Simulation summary

* SiGeC₃ (No. 8): r2SCAN mean distance from Si to its 3 nearest neighbours 1.887 Å, mean distance from Ge to its 3 nearest neighbours 1.969 Å